Simulation summary

| crystal | space group | case | theory | remark | result |
|---|---|---|---|---|---|
| tetragonal Ag2HgSiTe4 | I-42m, no. 121 | T/K = 300 | r2SCAN+rVV10 | - | cutoff frequency for 50% of the phonon heat transport 22 1/cm; cutoff frequency for 90% of the phonon heat transport 77 1/cm |
| SrTl2Po2 | R-3m | - | r2SCAN+rVV10 | - | Tl–Po nearest-neighbor distance 3.29 Å; Sr–Po nearest-neighbor distance 3.42 Å |
| orthorhombic Mg4Te3S(101) slab | Pmm2, no. 25 | - | r2SCAN+rVV10 | - | specific surface energy 0.6 J/m^2 |
| triclinic Te2O3F2 | P-1, no. 2 | Te self-interstitial (Te_i) | HSE06 hybrid DFT | - | (6+/4+) thermodynamic transition level above the valence band edge 0.91 eV; (6+/4+) thermodynamic transition level below the conduction band edge 3.74 eV; (4+/2+) thermodynamic transition level above the valence band edge 1.82 eV; (4+/2+) thermodynamic transition level below the conduction band edge 2.84 eV; (2+/0) thermodynamic transition level above the valence band edge 2.35 eV; (2+/0) thermodynamic transition level below the conduction band edge 2.31 eV |
| cubic Sr2CoTaO6 | Fm-3m, no. 225 | Sr vacancy (V_Sr), growth conditions giving the lowest defect formation energy | r2SCAN with HSE06 band edges | further charges may be stable | formation energy (charge +2, Fermi level at VBM) 5.20 eV; formation energy (charge 0, Fermi level at VBM) 5.40 eV; formation energy (charge -1, Fermi level at VBM) 5.50 eV; formation energy (charge -2, Fermi level at VBM) 6.01 eV |
| cubic YbPa3O8 | Pm-3m, no. 221 | - | r2SCAN meta-GGA | - | electronic density of states N(E_F) with SO coupling 0.87 per eV per atom |
| orthorhombic Ni4PtZn3 | Pmma, no. 51 | - | r2SCAN meta-GGA | - | spontaneous magnetization 0.060 T; P(E_F) -25 % |
| D024 HfPd3 | P6_3/mmc, no. 194 | - | HSE06 + SOC | - | thermoelectric power of the undoped crystal at 300 K with density-of-states scattering 6 μV K⁻¹; thermoelectric power of the undoped crystal at 600 K with density-of-states scattering 13 μV K⁻¹; thermoelectric power of the undoped crystal at 900 K with density-of-states scattering 19 μV K⁻¹ |
| trigonal MgPdInSn | P3m1, no. 156 | - | DFT-LDA | - | electronic DOS in a window of about ±0.2 eV centered on the Fermi energy 0.364 states/eV per atom; Fermi-surface average of v_F 8.153 10⁵ m/s |
| orthorhombic TmAgSe2 | P2_12_12_1, no. 19 | F-for-Se substitution (F_Se), Wyckoff position 4a (0.23, 0.58, 0.73) | HSE06 hybrid DFT | 4f levels left out | (+/−) thermodynamic transition level above the valence band edge 1.75 eV; (+/−) thermodynamic transition level below the conduction band edge 0.31 eV |
| orthorhombic Mg8SeTe7 | Fmm2, no. 42 | - | DFT (PBEsol) | - | average volume per atom 32 Å^3/atom |
| Mg3In2S6 | P3m1 | - | r2SCAN+rVV10 | - | energy above the convex hull 106 meV per atom; E_coh 3.84 eV/atom; crystal density 3.25 g/cc |
| rhombohedral FeRh4Si2 | R-3m, no. 166 | - | DFT (PBEsol) | - | majority-spin plasma energy 3.8 eV; majority-spin density of states at the Fermi level 0.18 per eV per atom; majority-spin electron–phonon coupling constant λ 0.14; majority-spin transport electron-phonon coupling constant 0.15; ħω_p (minority spin) 0.80 eV; N(E_F) for minority spin 0.027 per eV per atom |
| monoclinic Zr2CoBi | P2_1/m, no. 11 | - | r2SCAN meta-GGA | - | absolute local spin moment on Co including SOC 1.18 Bohr magnetons |
| trigonal Cs2PtAs2S6 | P-3, no. 147 | - | r2SCAN+rVV10 shifted to the HSE06 gap | - | theoretical onset–gap separation (E_onset − E_gap) 0.65 eV; optical absorption edge at 10 μm⁻¹ (direct transitions only) 2.38 eV; absorption coefficient at 589 nm from direct transitions 0.00 per μm; η_max of an ideal 0.5 μm thick solar cell (direct transitions only) 12.1 % |
| orthorhombic RuGa2(001)/cubic ZnSe(111)A | - | - | r2SCAN+rVV10 | - | shortest interatomic distance across the interface 2.41 Å |
| monoclinic BaSrGeO4 | P2_1/m, no. 11 | - | r2SCAN meta-GGA | - | m_e* (DOS) 0.45 m_e; N_c at 300 K 7.5e+18 per cm³; gap to the next-higher conduction band 1.47 eV; hole effective mass m_p* 3.4 m_e; hole DOS effective mass 6.1 m_e; N_v at 300 K 3.8e+20 per cm³ |
| cubic TiVPtZn | F-43m, no. 216 | - | r2SCAN meta-GGA | - | Ti–Pt nearest-neighbor distance 2.67 Å; Ti–V nearest-neighbor distance 2.67 Å; V–Zn nearest-neighbor distance 2.67 Å |
| orthorhombic LaYCo2Ge4 | Amm2, no. 38 | - | r2SCAN meta-GGA | - | ⟨V_Bader⟩(La) 21.1 Å³; ⟨V_Bader⟩(Y) 15.9 Å³; ⟨V_Bader⟩(Co) 14.4 Å³; ⟨V_Bader⟩(Ge) 20.4 Å³ |
| monoclinic C6H16Cl4CoN2 | C2/c, no. 15 | - | r2SCAN+rVV10 | - | energy separation to the next valence band of the same spin 0.00 eV; absolute energy difference between the majority- and minority-spin VBMs 0.86 eV |
| monoclinic Sr2AlSiP | P2_1/m, no. 11 | - | HSE06 + SOC | - | intrinsic carrier concentration at 600 K 5.8e+16 per cm³; intrinsic carrier concentration at 900 K 1.3e+18 per cm³ |
| orthorhombic ScTi2N2 | Immm, no. 71 | - | r2SCAN meta-GGA | - | C11 378 GPa; C12 85.6 GPa; C13 84.2 GPa; C22 473 GPa; C23 99.1 GPa; C33 278 GPa |
| rhombohedral LaRh2Ir | R-3m, no. 166 | - | r2SCAN meta-GGA | - | per-atom electron population of the occupied La(5d) states 2.2; centre of gravity of the occupied La 5d states with respect to the Fermi energy -2.64 eV; per-atom electron population of the occupied La(4f) states 0.2; centre of gravity of the occupied La 4f states with respect to the Fermi energy -1.74 eV; per-atom electron population of the occupied Rh(4d) states 8.2; centre of gravity of the occupied Rh 4d states with respect to the Fermi energy -2.56 eV |
| monoclinic Ti4In2Sn5Ge | Cm, no. 8 | - | HSE06 hybrid DFT | - | electronic DOS in a window of about ±0.4 eV centered on the Fermi energy 0.340 states/eV per atom |
| hexagonal CaMnGe3 | P6_3/mmc, no. 194 | - | r2SCAN meta-GGA | - | CIELAB lightness L* 79; a* -2; CIE b* 2; chroma in the CIE L*a*b* colour space 3 |
| rhombohedral Bi2Se2S | R-3m, no. 166 | - | r2SCAN meta-GGA | - | electron DOS mass 0.17 m_e; DOS effective mass m_d* for holes 0.20 m_e; r²SCAN mean hole effective mass m_h* 0.22 m_e; minimum interband spacing to the next-higher band over near-edge electron states 1.04 eV; m*_e along the lightest axis 0.14 m_e; maximum directional electron effective mass 0.31 m_e |
| Ba2AgAl3Sn4 | P-4m2 | - | r2SCAN meta-GGA | - | real relative permittivity (n² − k²) at 633 nm 4.1; imaginary permittivity ε″ at 633 nm 25 |
| monoclinic Y3Ni4Ga2 | C2/m, no. 12 | - | r2SCAN meta-GGA | metallic, and in good metals electrons carry most of the heat | B/G 2.88; longitudinal speed of sound 4.76 km/s; transverse sound velocity 2.32 km/s; average acoustic velocity 2.61 km/s; Θ_D 298 K; minimum lattice thermal conductivity κ_min 0.77 W/m-K |
| orthorhombic LaNi2Zn10 | Fmmm, no. 69 | - | r2SCAN meta-GGA | - | CIELAB lightness L* 84; a* -2; CIE b* 0.00; chroma in the CIE L*a*b* colour space 2 |
| double perovskite La2MgPtO6 | - | N-for-O substitution (N_O), at (0.26, 0.71, 0.04) on a 4e lattice site | HSE06 hybrid DFT | - | (+/0) thermodynamic transition level above the valence band edge 0.91 eV; (+/0) thermodynamic transition level below the conduction band edge 2.99 eV; (0/−) thermodynamic transition level above the valence band edge 1.68 eV; (0/−) thermodynamic transition level below the conduction band edge 2.22 eV |
| SrSn0.5Zr0.5O3 | I4/mcm, no. 140 | random substitutional alloy | r2SCAN meta-GGA | The cell didn't keep the structure that is given, since the atoms of one kind of site moved 0.34 Å together, so its values are those of a distorted form | average volume per atom 14 Å^3/atom |
| non-crystalline S29Sb59Te12 | - | - | r2SCAN+rVV10 | a learned potential made the glass | harmonic specific heat at 100 K 0.191 J g⁻¹ K⁻¹; harmonic specific heat at 150 K 0.221 J g⁻¹ K⁻¹; harmonic specific heat at 200 K 0.235 J g⁻¹ K⁻¹; harmonic specific heat at 250 K 0.243 J g⁻¹ K⁻¹; harmonic specific heat at 300 K 0.247 J g⁻¹ K⁻¹; harmonic specific heat at 400 K 0.252 J g⁻¹ K⁻¹ |